NiP₃O₉ in P1̄ by r²SCAN+U → principal EFG component Vzz at the Ni site 2.13 ×10²¹ V/m², EFG asymmetry parameter η at the Ni site 0.93, magnitude of the Ni quadrupole coupling constant 8.34 MHz, position of the highest-frequency peak in the nickel NQR spectrum 4.73 MHz
PbFCl-type neodymium oxychloride, antisite chlorine on the oxygen sublattice by r²SCAN with HSE06 band edges (remark: further charges may be stable) → zero-phonon transition energy for hole capture by the q = 0 defect 5.47 eV, relaxation energy for hole capture in charge state 0 0.71 eV, ⟨ħω⟩ (h⁺ capture, initial q = 0) 33 meV, HR factor S, lower limit (h⁺ capture, charge state 0) 21.7, classical activation energy for non-radiative capture of a hole by the defect with charge 0 7.98 eV, emission peak energy for radiative hole capture in charge state 0 4.76 eV
ScTi₂Nb₃Mo₃Ga₃ in Cmm2 by HSE03 → mean atomic volume 16.5 Å³ per atom
FeMoO₃ in P3̄1c by r²SCAN+U → maximum local magnetic moment 4.00 Bohr magnetons, saturation magnetic polarisation Js 0.00 T, magnetic energy difference ΔE = E_other − EFM (lowest-energy other order) -350 meV per magnetic atom
MnFe₂B₄ in Immm by r²SCAN → n(Mn 3d) per atom summed over filled states 5.7, occupied Mn 3d band center relative to the Fermi level -3.13 eV, n(Fe 3d) per atom summed over filled states 6.7, occupied Fe 3d band center relative to the Fermi level -3.10 eV, n(B 2p) per atom summed over filled states 2.7, occupied B 2p band center relative to the Fermi level -5.97 eV
Sc₅PtCu₄ in P4/mmm by r²SCAN → Sc–Cu nearest-neighbor distance 2.80 Å, Sc–Pt nearest-neighbor distance 2.82 Å
Y4AgIn in P4/mmm by r²SCAN → unscreened intraband plasma energy 3.12 eV, lowest bare plasma energy over all polarisations 2.22 eV, first (lowest) plasmon energy 12.04 eV, quasi-static Q_LSPR (−ε1/ε2) at 633 nm 0.08, percentage of solar radiation absorbed by an opaque slab 45 %, fraction of daylight transmitted by a 10-nm-thick film 31 %
CaCrO₄ (calcium chromate) in I4₁/amd, nitrogen on the oxygen site, in the growth regime where the defect forms most readily by r²SCAN with HSE06 band edges → ΔEf(q = +2) with the Fermi energy at the VBM 1.54 eV, ΔEf(q = 0) with the Fermi energy at the VBM 4.01 eV, ΔEf(q = -1) with the Fermi energy at the VBM 6.58 eV
CaPbCu2F8 in I-4 by r²SCAN+U → principal EFG component Vzz at the Ca site 0.47 ×10²¹ V/m², EFG asymmetry parameter η at the Ca site 0.00, magnitude of the Ca quadrupole coupling constant 0.459 MHz, position of the highest-frequency peak in the calcium NQR spectrum 0.098 MHz, principal EFG component Vzz at the Pb site 3.99 ×10²¹ V/m², EFG asymmetry parameter η at the Pb site 0.00
K₄LaAc₃Se₈ in R3̄m by r²SCAN+rVV10 → E_form -2.09 eV per atom
TlSe-type thallium indium ditelluride, XPS Te 3d signal, reference: NiTe2, in space group 164 by r²SCAN → binding energy with respect to the top of the valence band 572.14 eV, binding energy shift ΔEB -0.48 eV, core-level binding energy shift due to initial-state effects -1.18 eV, screening contribution to the core-level shift 0.70 eV
hafnon (hafnium silicate), complex of a vacant oxygen site and boron on the silicon site by r²SCAN (remark: B_Si–v_O(-4) has rearranged away from the named sites; some electrons of B_Si–v_O(-4) may be the host's own; B_Si–v_O(-4) may not be converged) → (1-/4-) transition level above the valence band 5.83 eV
Nb₆CoGa in Pm3̄ by r²SCAN → Nb atomic magnetic moment μ(Nb) 0.00 Bohr magnetons
Ag₂In₂Se₃Te in C2 by r²SCAN → mean atomic volume 29.5 Å³ per atom
Ag₄Zn in C2/m by r²SCAN → mean Ag Bader volume 17.4 Å³, mean Zn Bader volume 13.5 Å³
WO3 in P-421m by HSE06 → optical permittivity ε_opt 4.75, refractive index n 2.18, birefringence δ 0.158, reflectivity below the band gap 0.138, αe 7.40 Å³ per formula unit; vs expt.: WO3 (P21/c): electronic permittivity = 5 (300 K), refractive index = 2.5 (single crystal, 298 K, mean of principal indices, modified Chaulnes method), size of the birefringence = 0.42 (single crystal, 298 K, maximum birefringence, modified Chaulnes method)
C₃H₂K₂O₅ in P2₁/c by HSE06 → calculated energy band gap 6.64 eV
Ca2NbN3 in Cmc21 by r²SCAN → ΔE_hull 0.0 meV/atom, E_coh 5.57 eV per atom, ρ_calc 3.69 g/cm^3
Li₂CdAs₄O₁₂ in R3̄ by r²SCAN+rVV10 → net spin moment 0.00 μB/atom
Ba₅Ga₂Ge₇ in C2/m by r²SCAN → Fermi-level DOS projected onto Ba 5d orbitals (per eV per Ba atom) 0.38, Fermi-level DOS projected onto Ga 4s orbitals (per eV per Ga atom) 0.048, Fermi-level DOS projected onto Ga 4p orbitals (per eV per Ga atom) 0.17, Fermi-level DOS projected onto Ge 4s orbitals (per eV per Ge atom) 0.018, Fermi-level DOS projected onto Ge 4p orbitals (per eV per Ge atom) 0.24
K3ICl2 in P-3m1 by r²SCAN shifted to the HSE06 gap + SOC → direct absorption onset at α = 1 μm⁻¹ 4.99 eV, calculated offset of the absorption onset above the band gap 0.52 eV, direct absorption onset at α = 10 μm⁻¹ 6.18 eV, linear absorption coefficient (direct transitions, 589 nm) 0.00 per μm, ideal solar cell efficiency η (thickness L = 0.5 μm, direct absorption) 0.0 %
Mg₃CdZn₂Se₆ in P3m1 by LDA → electron effective mass 0.12 m₀
YRh₂As₂ in P4/nmm, (100) slab, slab thickness = 4.2 Å by HSE06 → average DOS within approximately ±0.2 eV of the Fermi level 0.455 states/eV per atom
ErRh₂Si₂ in I4/mmm by r²SCAN → hyperbolic window width 0.00 eV, mean imaginary part of the interband dielectric function from 800 to 2500 nm 32